First-principles data

[HSE06 hybrid DFT] palmierite-type Sr₃(PO₄)₂, Li on the Sr site, multiplicity 6, Wyckoff letter c, fractional position 0, 0, 0.21 (remark: further charges may be stable): trap level Et − Ev (-/0) = 0.62 eV, trap depth Ec − Et (-/0) = 6.82 eV
[r2SCAN+rVV10 with HSE06 band edges] Ag2 Hg1 I4 [P4̄2m, tetragonal], Ag-on-Hg antisite defect, Δμ from equilibrium with the host's decomposition products (remark: further charges may be stable): formation energy in the -1 charge state with the Fermi level at the valence band maximum = 1.39 eV, formation energy in the -2 charge state with the Fermi level at the valence band maximum = 4.11 eV, formation energy in the -3 charge state with the Fermi level at the valence band maximum = 5.91 eV
[rev-vdW-DF2] Al1 B3 N4 [Cm, monoclinic]: computed smallest valence-to-conduction band gap at the same k-point = 3.054 eV
[r2SCAN meta-GGA] ZnAlAsSe [R3m] (remark: signs depend on the cell's orientation): r33^el = -2.13 pm/V, r22^el = 1.54 pm/V, r51^el = 1.25 pm/V, r13^el = 1.27 pm/V
[r2SCAN+rVV10] Ag7 Br12 Rb1 [Im3̄, cubic]: 4p orbital population per Rb atom (occupied states) = 6.0, mean energy of the filled rubidium 4p states measured from the Fermi level = -10.05 eV, 4d orbital population per Ag atom (occupied states) = 9.7, mean energy of the filled silver 4d states measured from the Fermi level = -3.31 eV, 4p orbital population per Br atom (occupied states) = 5.5, mean energy of the filled bromine 4p states measured from the Fermi level = -2.62 eV
[r2SCAN+rVV10] Tb6OsI10 [P-1], at 300 K: median mean free path (MFP) of heat-conducting phonons = 29 nm, median heat-carrier speed = 1.3 km/s, median lifetime of heat-carrying phonons = 21 ps
[r2SCAN with HSE06 band edges] orthorhombic Li₃AlF₆, Mg on the Al site (remark: further charges may be stable): unpaired-electron count n_unp at a net charge of 0 = 1, unpaired-electron count n_unp at a net charge of -1 = 0.00
[HSE06 hybrid DFT] FeC₆O₂N₆H₈ [C2/m, monoclinic]: computed minimum direct energy gap = 3.57 eV
[r2SCAN meta-GGA] Al1 Mo1 V2 [Ama2, orthorhombic]: local magnetic moment on Mo = -0.09 μ_B
[r2SCAN+SOC] ZnC2O4 [P21/c], holes: maximum PF/τ at 300 K = 27 ×10¹⁰ W/(m K² s), maximum PF/τ at 600 K = 51 ×10¹⁰ W/(m K² s), maximum PF/τ at 900 K = 66 ×10¹⁰ W/(m K² s)
[HSE06 hybrid DFT] HfZrO4 [Pc], Al on Hf's site next to La on Hf's site, an ordered alloy (remark: the host may rearrange around Al_Hf–La_Hf(+1); the host may rearrange around La_Hf(+1)): association energy (positive = bound) for Al_Hf[0] + La_Hf[+] → (Al_Hf–La_Hf)[+] = 1.45 eV
[HSEsol+SOC] Ir1 Pt1 Rh2 [P4/mmm, tetragonal], (110) slab, film thickness 9.6 Å (remark: doubtful: it includes the strain energy of another functional's geometry): E_surf = 3.0 J m-2
[r2SCAN meta-GGA] Be1 Si3 V2 [C222₁, orthorhombic], (130) slab: E_vac − EF = 4.3 eV
[DFT-LDA] Ge2 S1 Se2 Te1 [P3m1, trigonal]: D(E) averaged from about 0.2 eV below to about 0.2 eV above EF = 0.419 states/eV per atom
[r2SCAN meta-GGA] Ba1 Cu1 F7 Ru1 [Cc, monoclinic]: average atomic basin volume of barium from Bader analysis = 23.4 Å3, average atomic basin volume of copper from Bader analysis = 9.2 Å3, average atomic basin volume of ruthenium from Bader analysis = 11.8 Å3, average atomic basin volume of fluorine from Bader analysis = 12.8 Å3
[HSE06+SOC] zircon-type ScAsO₄ [I4₁/amd, tetragonal], holes in the valence band: maximum PF/τ at 300 K = 22 ×10¹⁰ W/(m K² s), maximum PF/τ at 600 K = 47 ×10¹⁰ W/(m K² s), maximum PF/τ at 900 K = 59 ×10¹⁰ W/(m K² s)
[r2SCAN+rVV10] K6AlTe4Cl [P63mc]: aluminum electric field gradient (Vzz) = 0.169 ×10²¹ V/m², quadrupole asymmetry parameter for aluminum = 0.00, modulus of the aluminum nuclear quadrupole coupling e²Qq/h = 0.599 MHz, maximum aluminum nuclear quadrupole resonance (NQR) frequency = 0.180 MHz, chlorine electric field gradient (Vzz) = 0.157 ×10²¹ V/m², quadrupole asymmetry parameter for chlorine = 0.00
[PBEsol+DMFT at 600 K] Sc2Nb3VN6 [P63/mcm], double counting: following, bands: pbesol, kelvin: 600: magnetic-ion contribution to the states at the poorer edge of the DMFT gap (0 if there is no gap or a wide band sets it) = 0.00 %
[r2SCAN with HSE06 band edges] La2ZnPtO6 [P21/c], Li on Zn's site, in the growth that favours it most (remark: further charges may be stable): formation energy in the 0 charge state with the Fermi level at the valence band maximum = 0.51 eV, formation energy in the -1 charge state with the Fermi level at the valence band maximum = 0.94 eV
[r2SCAN with hybrid band edges] amorphous Sc₀.₇Ge₀.₃O₁.₆₅ in contact with GaN (remark: a learned potential made the glass): valence band offset (GaN relative to Sc₀.₇Ge₀.₃O₁.₆₅) = 1.179 eV
[HSE06 hybrid DFT] LiC5H3O2N4·2H2O [P1]: electronic part of the relative permittivity (εel) = 2.69, refraction index = 1.64, refractive index anisotropy (Δn) = 0.353, below-gap reflectance = 0.059, electronic polarizability = 16.1 Å³ per formula unit
[r2SCAN meta-GGA] C3 Re2 Sc1 W1 [P3m1, trigonal], (011̄1) slab: E_surf = 2.7 J m-2
[r2SCAN meta-GGA] Al1 S6 Y3 [Cmc2₁, orthorhombic]: compression modulus = 70 GPa
[SevenNet-0 (machine-learned potential)] La2 Mg1 O6 Si1 [R3̄, rhombohedral] (remark: without LO-TO splitting): highest phonon wavenumber at q = 0 (without LO–TO splitting) = 742 1/cm